First-principles data

A Cd atom occupying a Mg lattice site (Cd_{Mg}) in CaMgLaAg (P4mm, No. 99) (1 in 8) was studied in DFT (r2SCAN), where its density of states within about 0.4 eV of the Fermi level equals 0.805 states/eV per atom. TaTe2 (P6_3/mmc, No. 194) was studied in LDA (VWN), where its density of states within about 0.4 eV of the Fermi level equals 0.633 states/eV per atom. A neutral missing Ni atom (V_{Ni}) (next to 4 Mn and 8 Ni) in CrMnNi6 (P4/mmm, No. 123) (32-atom cell) was studied in DFT (r2SCAN), where its density of states within about 0.4 eV of the Fermi level equals 0.914 states/eV per atom, its spin polarisation near the Fermi level equals 8.23 %, its net spin moment of the cell equals 34.29 μB and its largest spin moment on one atom equals 3.747 μB. Within DFT (PBEsol), Ir4Co3Ni3 (Pmmn, No. 59) (2 + 2 superlattice) is found to have a density of states within about 0.4 eV of the Fermi level of 1.399 states/eV per atom, a spin polarisation near the Fermi level of -13.78 % and a largest spin moment on one atom of 1.498 μB. Within DFT (LDA), Mg2TiPb (C2/m, No. 12) is found to have a density of states within about 0.4 eV of the Fermi level of 0.710 states/eV per atom. Within DFT (PBEsol), a Ru atom occupying a Rh lattice site (Ru_{Rh}) in PdRh2Se4 (Fd-3m, No. 227) (25% Ru) is found to have a density of states within about 0.4 eV of the Fermi level of 0.587 states/eV per atom. Within hybrid DFT (HSE06), Li substituting for Zr in rock-salt ZrN (Fm-3m) (3.7% Li) is found to have a density of states within about 0.4 eV of the Fermi level of 0.231 states/eV per atom. A Li atom occupying a Nb lattice site (Li_{Nb}) (3-fold site) in Nb4AlC3 (P6_3/mmc, No. 194) (4.17% Li) was studied in BLYP, where its density of states within about 0.4 eV of the Fermi level equals 0.299 states/eV per atom.